β-Al0.25In0.5Ga1.25O3/β-AlxIn1−xGaO3 (x = 0.5) heterojunction on β-Ga2O3(010) | a dielectric-dependent hybrid + SOC (remark: this method failed a lab check: barrier for holes) | ΔEv (β-Al0.25In0.5Ga1.25O3 relative to β-Al0.5In0.5GaO3): -0.063 eV
Mo2WS6 (space group P-6m2) | r²SCAN+rVV10 | energy above the hull (EAH): 8 meV/atom | cohesive energy per atom: 5.28 eV/atom | crystallographic density Dx: 5.62 g/cm^3 | formation enthalpy with spin-orbit coupling: -0.949 eV/atom
scheelite-type VHoO4 | r2SCAN meta-GGA | electron effective mass: 3.10 m_e
NiNbBiSe3 (space group P21/m) | r2SCAN meta-GGA | CIELAB lightness L*: 71 | CIELAB a* (+ red, − green): 0.00 | CIE 1976 b* coordinate: 5 | chroma in the CIE L*a*b* colour space: 5
Ni3Co2Th (space group P6/mmm) | r2SCAN meta-GGA | net spin moment: 0.59 μB per atom
CoSnF6 (space group R-3), (0001) surface, ending in half a plane of Co over 3 F | r²SCAN+U | change in distance of the outermost Co atoms from the slab midplane on relaxation: -2.29 Å
ScYO4 (space group Cm), +1% biaxial strain in the (001) plane, other dimensions held | HSE06 hybrid DFT | theoretical minimum direct band gap: 5.535 eV | energy relative to the unstrained structure: 2.457 meV/atom | ⟨σ∥⟩ (tension positive): 3.851 GPa
CdYCsCl6 (space group P312) | MACE-MPA-0 (machine-learned potential) | VRH shear modulus G: 4.83 GPa | VRH-averaged elastic modulus E: 12.38 GPa | elastic modulus C11: 22.56 GPa | elastic modulus C12: 9.38 GPa | elastic modulus C13: 4.78 GPa | elastic modulus C33: 10.39 GPa
FeZr4Se8 (space group C2/m) | r2SCAN meta-GGA | max. atomic-sphere spin moment ms: 3.11 μB
stannite Cu2CdSnSe4 (space group I-42m), Tb on Cd's site, in the growth that favours it most | r²SCAN with HSE06 band edges | midgap formation energy: 0.98 eV
Fe2CuGe (space group F-43m) | r2SCAN meta-GGA | crystallographic density Dx: 8.38 g/cm^3 | energy relative to the most stable decomposition products: 124 meV/atom | cohesive energy per atom: 4.20 eV/atom | D(EF): 0.50 per eV per atom
amorphous O66.67Hf33.33, Co_i defect, mean over sites | HSE06 hybrid DFT (remark: this method missed its lab check; a learned potential made the glass) | ε_vert(+3→+2) − E_VBM: 2.47 eV | +3 → +2 charge transition level below the conduction band bottom, atoms fixed in the relaxed structure of charge state +3: 3.18 eV | ε_vert(+2→+1) − E_VBM: 4.55 eV | +2 → +1 charge transition level below the conduction band bottom, atoms fixed in the relaxed structure of charge state +2: 1.10 eV